At the r2SCAN level, BaHg2(AsO4)2 [R-3] shows a unit cell volume (hexagonal axes, Z = 3) of 552.2 Å³.
At the PBEsol level, TiMoC [P31m] shows a unit cell volume (Z = 3) of 110.6 Å³.
At the PET-OMAD-S (machine-learned potential) level, MgAgZnSn [F-43m] shows a unit cell volume of 305.8 Å³ and a number of formula units Z of 4.
According to PBEsol, Ga3PAs2 [P-3m1] has a unit cell volume of 107.5 Å³ and a number of formula units Z of 1.